compound	method	interfacial energy [J/m2]
AuCu/AlN(0001̄)	DFT (r2SCAN)	1.81
MgRh/diamond(110)	DFT (r2SCAN)	3.70